With N12, we obtain for half-Heusler NdNiBi a unit cell volume of 285.4 Å³ and a number of atoms in the cell of 12.

With r²SCAN+U+rVV10, we obtain for AuTiF₆ (P-1) a unit-cell volume of 108.6 Å³ and a number of atoms in the cell of 8.

Calculations on Cs3RbAs4H4 (P1) with r²SCAN+D4 yield a volume of the conventional unit cell of 337.0 Å³, a number of atoms in the cell of 12 and a volume per atom of 28.08 Å³.

With LDA, we obtain for Na₂KPS₄ (I-42m) a conventional cell volume (16 atoms) of 370.6 Å³ and a volume per atom of 23.17 Å³.